Within r2SCAN, Sc2CrFe5B2 [P4212] is found to have an electrons per atom (filled shells, B 2p) of 2.9 and a band centre from the Fermi level (filled shells, B 2p) of -3.59 eV.